First-principles data

Formula & Symmetry & Case & Functional & Remark & Result \\
\hline
silver orthoborate (Ag$_{3}$BO$_{3}$) & #167 & nitrogen-on-oxygen substitution, chemical potential limit: equilibrium with host decomposition phases & r2SCAN with HSE06 band edges & - & formation energy with Fermi level at valence band top (charge +1) 3.76 eV; formation energy with Fermi level at valence band top (charge 0) 4.36 eV; formation energy with Fermi level at valence band top (charge -1) 5.90 eV \\
BaCa$_{3}$ZnAg & #44 & - & MS-B86bl & doubtful: it includes the strain energy of another functional's geometry & formation energy -0.13 eV per atom \\
amorphous Zn$_{0.8}$Si$_{0.2}$O$_{0.73}$N$_{0.31}$/GaN heterojunction & - & - & r2SCAN meta-GGA & a learned potential made the glass & insulator density 4.485 g/cm³; insulator's optical permittivity 3.877 \\
BeTe(110)/SnO(001) & - & - & r2SCAN+rVV10 & - & work of separation 0.355 J/m²; shortest distance across 2.53 Å; interface dipole 0.774 eV \\
Ba$_{4}$TeAt$_{4}$ & #12 & - & r2SCAN+rVV10 & - & mean Bader basin volume (Ba) 31.6 Å³; mean Bader basin volume (Te) 55.1 Å³; mean Bader basin volume (At) 59.3 Å³ \\
GaAl2N3 & P63mc & -0.5% biaxial strain in the (0001) plane & DFT (PBEsol) & without LO-TO splitting & highest zone-center phonon frequency 843 cm⁻¹ \\
R-3m RbSmS2(10-14) on Pm-3m BaSnO3(110) & - & - & r2SCAN+rVV10 & - & work of separation 0.806 J/m²; shortest distance across 2.32 Å; interface dipole -0.225 eV \\
Ba$_{2}$MgZn$_{4}$Ge$_{3}$ & #115 & - & r2SCAN meta-GGA & - & states at the Fermi level 0.28 per eV per atom \\